First-principles data

When Rb4H2IBr (space group P2/m) is calculated with r2SCAN+rVV10, the unit cell volume (Z = 1) is 283.0 Å³.

When AgCdCuSe4Si (space group I-4) is calculated with r²SCAN, the unit cell volume is 383.2 Å³, the number of formula units Z is 2 and the volume per atom is 23.95 Å³.

When Mo3W (space group P4/mmm) is calculated with PBE, the unit cell volume (4 atoms) is 63.33 Å³ and the volume per atom is 15.83 Å³.

We ran HSE06 on Pr3Sn (space group Pm-3m) and found that its unit cell volume is 123.5 Å³ and its number of formula units Z is 1.